DFT results

When ThB2C (R-3m, no. 166) is calculated with r²SCAN, the imaginary part of the interband dielectric function at 3 eV is 12 and the imaginary part of the interband dielectric function at 5 eV is 8.5.
When CaZnSn (P63mc, no. 186) is calculated with r²SCAN, the imaginary part of the interband dielectric function at 3 eV is 15 and the imaginary part of the interband dielectric function at 5 eV is 5.7.
We ran r²SCAN on YPd3Au4 (Immm, no. 71) and found that its imaginary part of the interband dielectric function at 3 eV is 13 and its imaginary part of the interband dielectric function at 5 eV is 7.2.
We ran r²SCAN on CsCl-type CaCd and found that its imaginary part of the interband dielectric function at 0.5 eV is 8.1, its imaginary part of the interband dielectric function at 0.75 eV is 3.1, its imaginary part of the interband dielectric function at 1 eV is 2.9, its imaginary part of the interband dielectric function at 1.25 eV is 2.7, its imaginary part of the interband dielectric function at 1.5 eV is 2.7 and its imaginary part of the interband dielectric function at 2 eV is 7.5.